formula & symmetry & method & remark & result \\
\hline
Ni$_{2}$S$_{3}$O$_{12}$ & R$\bar{3}$, No. 148 & r2SCAN+U & - & volume of the unit cell (hexagonal axes) 1252 Å³; number of atoms in the cell 102; volume per atom 12.27 Å³ \\
GaN & P6$_{3}$/mmc, No. 194 & GFN1-xTB (tight binding) & - & conventional cell volume 45.30 Å³; number of formula units Z 2; volume per atom 11.32 Å³ \\
Sc$_{4}$Ga$_{3}$BN$_{8}$ & P3m1, No. 156 & r2SCAN meta-GGA & - & unit cell volume 197.6 Å³; number of atoms in the cell 16 \\
HgZnCd$_{2}$Te$_{4}$ & Cm, No. 8 & vdW-DF-C09 & - & unit-cell volume (16 atoms) 518.2 Å³ \\
AlYSc$_{2}$O$_{6}$ & R3, No. 146 & LAK & - & cell volume V (hexagonal axes) 344.7 Å³; number of formula units Z 3 \\
Heusler AlHfNi$_{2}$ & - & r2SCAN meta-GGA & - & cell volume V 220.6 Å³; number of formula units Z 4 \\
Cd$_{2}$Na & Fd$\bar{3}$m, No. 227 & r2SCAN meta-GGA & - & unit cell volume 581.8 Å³; number of atoms in the cell 24 \\
Zn$_{5}$AlV$_{5}$O$_{21}$C & P1, No. 1 & r2SCANh & - & unit cell volume 374.6 Å³; number of formula units Z 1 \\
Pu2AsON & P3m1 & r2SCAN meta-GGA & - & volume of the conventional unit cell 87.85 Å³; number of atoms in the cell 5 \\
AuGa15Bi8P8 & C2 & r2SCAN+rVV10 & - & volume of the conventional unit cell 1602 Å³; number of formula units Z 2; volume per atom 25.03 Å³ \\
Ge3CSi12 & Pm & PET-OMAD-S (machine-learned potential) & - & cell volume V (Z = 1) 304.3 Å³ \\
SnCs$_{2}$IClBr$_{2}$ & Pm, No. 6 & PET-OMat-S (machine-learned potential) & - & volume of the unit cell (7 atoms) 345.5 Å³ \\
Y$_{4}$CNS$_{2}$ & P2/m, No. 10 & DFT (PBEsol) & - & unit cell volume 141.8 Å³; number of formula units Z 1 \\
Pb$_{4}$GeSe$_{2}$Te$_{3}$ & R3m, No. 160 & DFT (PBEsol) & - & unit cell volume (hexagonal axes, 30 atoms) 892.9 Å³ \\
AlAgGeS$_{4}$ & C2, No. 5 & DFT (PBEsol) & doubtful: it relaxed to a cell whose proportions differ from the given one's by over 8% & cell volume V 920.0 Å³; number of atoms in the cell 42 \\
IrTiO$_{4}$ & I4$_{1}$md, No. 109 & r2SCAN meta-GGA & - & unit-cell volume (Z = 4) 254.3 Å³ \\
TlHg$_{2}$LiTe$_{4}$ & I$\bar{4}$2m, No. 121 & r2SCAN meta-GGA & - & unit-cell volume (16 atoms) 558.6 Å³ \\
BeCaAsH & P3m1, No. 156 & DFT (PBEsol) & - & cell volume (4 atoms) 56.55 Å³; volume per atom 14.14 Å³ \\
PtRuCaSi$_{2}$ & I$\bar{4}$m2, No. 119 & HSE06 hybrid DFT & - & cell volume (10 atoms) 167.3 Å³ \\
HfGe$_{2}$NbO$_{8}$ & C222, No. 21 & DFT (PBE) & - & cell volume (24 atoms) 308.6 Å³; volume per atom 12.86 Å³ \\
Cd$_{4}$S$_{2}$SeTe & P4mm, No. 99 & LAK & - & unit cell volume 200.2 Å³; number of formula units Z 1 \\
AgTiHf & P4/nmm, No. 129 & optB88-vdW & - & volume of the unit cell 112.0 Å³; number of formula units Z 2 \\
Pb2SeSO6 & Pm & DFT (PBEsol) & - & unit cell volume 150.2 Å³; number of atoms in the cell 10 \\
RbKP2O6 & C2 & r2SCAN meta-GGA & - & unit-cell volume 332.0 Å³; number of formula units Z 2 \\
GdCdAlTiO6 & P-1 & r2SCAN+U & - & volume of the unit cell (20 atoms) 214.4 Å³ \\
MnP-type MoAs & - & r2SCAN+rVV10 & - & volume of the unit cell (Z = 4) 129.5 Å³; volume per atom 16.19 Å³ \\
Ba3Mg2Cu2As4 & P-3m1 & vdW-DF3-opt1 & - & conventional cell volume (11 atoms) 279.1 Å³; volume per atom 25.37 Å³ \\
BiSi$_{2}$NbO$_{8}$ & I$\bar{4}$m2, No. 119 & DFT (PBE) & - & conventional cell volume (24 atoms) 284.3 Å³ \\
GdNaTe$_{2}$ & R$\bar{3}$m, No. 166 & r2SCAN meta-GGA & - & cell volume V (hexagonal axes) 387.7 Å³; number of atoms in the cell 12 \\
AlAgS$_{2}$ & P3m1, No. 156 & HSE06 hybrid DFT & - & unit cell volume 73.56 Å³; number of atoms in the cell 4 \\
Y4ZrTa3As4 & C2/m & DFT (PBEsol) & - & volume of the conventional unit cell (Z = 2) 485.4 Å³ \\
RbK2ScCl6 & R-3 & DFT (PBEsol) & - & unit cell volume (hexagonal axes) 940.9 Å³; number of atoms in the cell 30; volume per atom 31.36 Å³ \\